Simulation summary

BEEF-vdW predicts that Sr6TiMnSn2O14 (Amm2) (remark: doubtful: it includes the strain energy of another functional's geometry) has an energy of mixing from Sr3MnSnO7 and Sr3TiSnO7 in the I4mm structure of -5.858 meV/atom.